Calculated properties

We ran PET-OMAD-S (machine-learned potential) on Al1 Li2 Pt1 in F4̄3m, no. 216 and found that its unit cell volume (Z = 4) is 215.1 Å³.
When Hf2ZrIn2N2 in R-3m is calculated with r2SCAN meta-GGA, the unit cell volume (hexagonal axes, Z = 3) is 348.0 Å³.
When Hf1 Pb1 S3 in Pm3̄m, no. 221 is calculated with SevenNet-0 (machine-learned potential), the cell volume V (Z = 1) is 120.9 Å³.
When Na2TiGeS5 in Cmc21 is calculated with r2SCAN meta-GGA, the unit-cell volume (Z = 4) is 770.8 Å³.